First-principles data

Within r2SCAN+rVV10, the 121Sb Mössbauer parameters of monoclinic La2Sb5 in P21/m is found to have an average Mössbauer isomer shift (IS) referenced to InSb of -0.91 mm/s.